Task: estimate the r2SCAN result for Hf1 P5 Ti3 (#8).
Answer: volume of the conventional unit cell (Z = 2) 314.8 Å³

Q: What does PET-OMat-S (machine-learned potential) give for Cu3Ga8Ge4 (C2)?
A: The unit cell volume (30 atoms) is 530.8 Å³ and the volume per atom is 17.69 Å³.